First-principles data

Task: estimate the HSE06 result for a (001)-oriented surface of TiNiP (No. 62) (film thickness 6.9 Å) (remark: doubtful: the cells may be in different spin or electronic states, so their differences needn't come from the stated change).
Answer: work function Φ 3.63 eV

Q: What does r2SCAN give for a (100)-oriented surface of Y4Ni3Pt (No. 6) (top layer a half-occupied layer of YNi, then YNi and Ni)?
A: The work function Φ is 3.10 eV.

Q: What does r2SCAN give for a (001)-oriented surface of La4Ni2Zn3 (No. 10) (top layer a half-occupied layer of Zn, then Zn)?
A: The work function Φ is 3.72 eV.

Task: estimate the PBEsol result for the (111) surface of Ni (Fm-3m) (14.0 Å film).
Answer: work function Φ 5.21 eV
Experiment gives it a work function of 5.2 eV ((111) face).

Task: estimate the PBEsol result for a (100)-oriented surface of NpOS (No. 129) (film thickness 3.7 Å) (remark: doubtful).
Answer: work function Φ 4.83 eV

Task: estimate the r²SCAN+rVV10 result for a (10-1)-oriented surface of Bi3Te2Se2 (No. 12).
Answer: work function Φ 4.06 eV

Q: What does r2SCAN give for a (001)-oriented surface of In2GeTe3 (No. 71)?
A: The work function Φ is 4.51 eV.

Q: What does r2SCAN give for a (100) film of LaCoPO (about 10 Å thick, with Y for the outermost La)?
A: The work function Φ is 4.13 eV.

Q: What does r2SCAN give for a (110)-oriented surface of Ti2VGa (No. 216)?
A: The work function Φ is 4.08 eV.

Task: estimate the EV93 result for a (010)-oriented surface of Sc6SiS5 (No. 12) (film thickness 11.0 Å).
Answer: work function Φ 2.54 eV

Task: estimate the r2SCAN result for a (103)-oriented surface of SrCu2Ga5 (No. 71) (top layer Cu, then 2 Ga).
Answer: work function Φ 3.92 eV

Task: estimate the vdW-DF3-opt1 result for a (110)-oriented surface of CaLaZnIn (No. 216) (film thickness 8.0 Å).
Answer: work function Φ 3.56 eV

Q: What does r2SCAN give for a (21-31)-oriented surface of CeRu3B2 (No. 191)?
A: The work function Φ is 3.92 eV.

Q: What does r2SCAN give for a (100)-oriented surface of half-Heusler ScPdSb (No. 216) (top layer ScSb, then Pd)?
A: The work function Φ is 3.51 eV.

Q: What does r2SCAN give for a (110)-oriented surface of La5Ru2Sn (No. 140) (top layer La4Ru2, then Ru)?
A: The work function Φ is 2.84 eV.

Q: What does PBEsol give for a (10-10)-oriented surface of RhCo (No. 164) (film thickness 6.8 Å)?
A: The work function Φ is 4.84 eV.